As2 Cs4 Mn1 S8 (#2), (0 1 0) surface plane, top layer Cs, then 2 S, from the bulk band edges | DFT-HSE06 | surface ionization potential (IP) 4.64 eV
ordered Hf0.5Zr0.5O2 (#14), (1 0 0) surface plane, top layer O, then Hf, from the bulk band edges | DFT-r2SCAN | surface ionization potential (IP) 6.92 eV
Ba1 O17 Sc4 Si5 (#11), (0 0 1) surface plane, top layer 2 O, then Ba (out of BaO2), 2 O, 2 Si, Sc2O2, 2 O, 2 O (out of BaO2) and Si, from the bulk band edges | DFT-r2SCAN | surface ionization potential (IP) 7.42 eV
Co1 K2 Pt2 S4 (#12), (0 1 0) surface plane | DFT-r2SCAN | surface ionization potential (IP) 3.10 eV
Cs1 S2 Tb1 (#166), (0001) surface plane, top layer half a layer of Cs, then S, from the bulk band edges | DFT-HSE06 (remark: 4f levels left out) | surface ionization potential (IP) 2.29 eV
Y3Cu3Sb4 (I-43d), (110) surface, ending in half a plane of Sb over YCu, from the bulk band edges | DFT-HSE06 | surface ionization potential (IP) 4.93 eV
O9 P2 Sb2 Tl2 (#14), (0 1 0) surface plane | DFT-PBEsol | surface ionization potential (IP) 5.63 eV
ordered GeTe0.25Se0.75 (#31), (1 1 0) surface plane, top layer Se, then Ge, from the bulk band edges | r²SCAN+rVV10 | surface ionization potential (IP) 4.71 eV
Cl4 Hg1 K2 (#12), (0 0 1) surface plane, film thickness 6.9 Å | HSEsol | surface ionization potential (IP) 6.88 eV
Cs3 F7 Ni1 (#127), (2 1 0) surface plane, top layer 2 F, then Cs, F, Cs, Ni (out of CsNiF), F and F, from the bulk band edges | DFT-HSE06 | surface ionization potential (IP) 7.08 eV
La1 S6 Y3 (#11), (0 1 0) surface plane, film thickness 4.0 Å | DFT-r2SCAN | surface ionization potential (IP) 6.39 eV
RbGdTe4 (P4/nbm), (101) surface, ending in Te over Te and RbGd, from the bulk band edges | DFT-HSE06 | surface ionization potential (IP) 3.96 eV